{"formula": "Al2GeTe", "sg": "I-42d, no. 122", "xc": "r2SCAN, quasi-harmonic to first order, at constant pressure, with the electrons' part, if any", "heat capacity at constant pressure at room temperature (r2SCAN) [J/(mol K)]": 91.2}